{"compound": "Sr2Rh4ZnGe3", "space_group": "P-4m2", "method": "r2SCAN meta-GGA", "remark": "metallic, and in good metals electrons carry most of the heat", "B/G": 2.60, "speed of longitudinal sound waves [km/s]": 4.77, "shear wave velocity [km/s]": 2.41, "mean sound speed [km/s]": 2.70, "Debye temperature [K]": 303, "theoretical minimum κL [W/m·K]": 0.76}
{"compound": "Ti2InGa", "space_group": "P4/mmm", "method": "r2SCAN meta-GGA", "formation energy per atom [eV per atom]": -0.40}